We ran HSE06 on MnAsO2 [No. 2] and found that its calculated energy gap is 0.00 eV. We ran r2SCAN on Mg8RuZn2 [No. 12] and found that its Zn quadrupolar coupling constant C_Q (absolute value) is 9.16 MHz and its highest-frequency Zn NQR line is 2.64 MHz. When Ac4SiS3 [No. 139] is calculated with r2SCAN+rVV10, the density of states at the Fermi level with spin-orbit coupling is 0.37 per eV per atom. We ran r2SCAN+rVV10 on C6H14Cl5MoN2O2 [P-1] and found that its distance to the convex hull is 184 meV/atom, its cohesive energy E_c is 4.07 eV atom⁻¹ and its crystallographic density D_x is 1.97 g/cm3. We ran r2SCAN+rVV10 on the NiTeSe homobilayer and found that its out-of-plane interlayer stiffness is 125.4 GPa/nm, its k_s is 24.8 GPa/nm and its van der Waals gap (nucleus to nucleus) is 2.582 Å. We ran r2SCAN+U+rVV10 on Cs3SrCr2Br9 [No. 164] and found that its plasma frequency ω_p is 0.40 eV, its root mean square (RMS) electron velocity on the Fermi surface is 1.92 ×10⁵ m/s, its ρ·λ is 635 ×10⁻¹⁶ Ω m², its smallest intraband plasma frequency is 0.17 eV, its maximum plasma frequency is 0.47 eV and its ρλ product along the best axis is 455 ×10⁻¹⁶ Ω m². When RbAuBr6 [No. 2] is calculated with r2SCAN, the r2SCAN band gap without spin-orbit coupling is 1.32 eV. We ran PBEsol on CsRb2InCl4 [No. 10] and found that its m_e* is 0.66 m_e. When CaZr2Ag2 [No. 139] (keeping the CaZr2Pt2 lattice) is calculated with MS1, the electronic density of states near the Fermi level (within about 0.2 eV) is 1.293 states/eV per atom. We ran HSE06 with spin–orbit coupling on n-type carriers in Ba2Pb [No. 62] and found that its Seebeck coefficient α for a doping density of 1e+18/cm³ at 900 K is -145 uV/K, its Seebeck coefficient α for a doping density of 1e+19/cm³ at 900 K is -188 uV/K, its Seebeck coefficient α for a doping density of 1e+20/cm³ at 900 K is -179 uV/K and its Seebeck coefficient α for a doping density of 1e+21/cm³ at 900 K is -83 uV/K. When Ti2CuGe2 [C2/m] is calculated with r2SCAN, the average partial charge on titanium by Bader partitioning is 1.30 e, the average partial charge on copper by Bader partitioning is -0.53 e and the average partial charge on germanium by Bader partitioning is -1.03 e. We ran HSE06 with spin–orbit coupling on OsPS [No. 14] and found that its 900 K conductivity-to-relaxation-time ratio (undoped) is 0.00081 ×10¹⁸ per Ω m s. When K3NbS4(010) surface [No. 62] (K-terminated, with S beneath, from the bulk band edges) is calculated with HSE06, the surface electron affinity (EA) is 1.51 eV. We ran SevenNet-l3i5 (machine-learned potential) on CaNi2AgZn2 [No. 164] and found that its G_H is 31.84 GPa, its aggregate Young's modulus Y (VRH) is 82.99 GPa, its C11 is 151.5 GPa, its C12 is 73.99 GPa, its C13 is 42.44 GPa and its C33 is 72.57 GPa. We ran r2SCAN on Ta4FeSi [P4/mcc] and found that its d ln μ/d ln V of the magnetic moment μ is 2.36 and its incompressibility K is 219 GPa. We ran r2SCAN on NbNi14Cu [P4/mmm] and found that its density of states at the Fermi energy is 1.11 per eV per atom.